Simulation summary

Q: What does r²SCAN give for Rh1 Ta1 W2 (#123)?
A: The unit cell volume is 63.97 Å³, the number of atoms in the cell is 4 and the volume per atom is 15.99 Å³.

Task: estimate the GGA-PBEsol result for Zr4W (I4/m).
Answer: conventional cell volume 206.9 Å³ and number of formula units Z 2

Q: What does PBE+D3(BJ) give for MgSn2O3 (C2/m)?
A: The unit-cell volume (Z = 4) is 414.0 Å³.

Task: estimate the SevenNet-l3i5 (machine-learned potential) result for BaCa3O4 (Pm-3m).
Answer: cell volume 133.3 Å³ and number of formula units Z 1

Task: estimate the SevenNet-l3i5 (machine-learned potential) result for Al4 In3 Lu1 O12 (#146).
Answer: unit cell volume (hexagonal axes, 60 atoms) 630.6 Å³

Q: What does SG4 give for Nb1 Ru3 Ta1 W1 (#6)?
A: The unit-cell volume is 91.30 Å³ and the number of formula units Z is 1.

Task: estimate the r²SCAN result for Ca1 Ge1 Rh3 Sn1 (#187).
Answer: volume of the conventional unit cell 110.7 Å³, number of formula units Z 1 and volume per atom 18.45 Å³

Q: What does HSE06 give for Ge1 O8 Sn1 Zn4 (#12)?
A: The unit cell volume (56 atoms) is 624.1 Å³.

Task: estimate the HSE06 result for B1 Ir1 (#187).
Answer: conventional cell volume 21.20 Å³, number of atoms in the cell 2 and volume per atom 10.60 Å³

Q: What does GGA-PBEsol give for Ag2 Br4 Pd1 (#123)?
A: The conventional cell volume (Z = 1) is 173.8 Å³.

Task: estimate the r2SCAN+rVV10 result for Rb2MnPo2S6 (P63/mcm).
Answer: volume of the unit cell 620.2 Å³ and number of atoms in the cell 22

Task: estimate the GGA-PBEsol result for KI (Pm-3m).
Answer: unit-cell volume 75.78 Å³ and number of atoms in the cell 2

Q: What does GGA-PBEsol give for rock salt SnS?
A: The conventional cell volume (Z = 4) is 189.2 Å³.

Q: What does GGA-PBEsol give for Al6 Eu2 Ge6 Sr1 (#162)?
A: The unit cell volume (15 atoms) is 327.1 Å³.

Task: estimate the r2SCAN+D3(BJ) result for HfZrSe4 (C2/m).
Answer: volume of the unit cell (12 atoms) 303.6 Å³ and volume per atom 25.30 Å³

Task: estimate the r²SCAN result for Al2 O4 Zn1 (#63).
Answer: volume of the conventional unit cell (28 atoms) 241.9 Å³

Task: estimate the r²SCAN result for NiAuIn3 (P2/m).
Answer: conventional cell volume 199.9 Å³ and number of atoms in the cell 10

Q: What does WC give for Li2 Se2 Sr1 (#164)?
A: The cell volume V is 113.1 Å³ and the number of atoms in the cell is 5.

Task: estimate the LDA result for As1 Hg1 K1 (#194).
Answer: cell volume 158.4 Å³ and number of atoms in the cell 6

Q: What does GGA-PBEsol give for Cd2 K2 O3 (#14)?
A: The unit cell volume (Z = 2) is 253.8 Å³ and the volume per atom is 18.13 Å³.

Task: estimate the r2SCAN+U result for Be2 Fe1 O8 P2 (#81).
Answer: unit cell volume 144.3 Å³ and number of formula units Z 1

Q: What does PBE+D3 give for Al2 Se1 Te1 (#160)?
A: The unit cell volume (hexagonal axes) is 686.5 Å³, the number of formula units Z is 6 and the volume per atom is 28.60 Å³.

Q: What does r²SCAN give for Ag1 In1 Ir1 Mg1 (#216)?
A: The volume of the conventional unit cell is 272.5 Å³ and the number of atoms in the cell is 16.

Task: estimate the r²SCAN result for Au1 Ca4 Sn3 (#25).
Answer: conventional cell volume (Z = 1) 234.8 Å³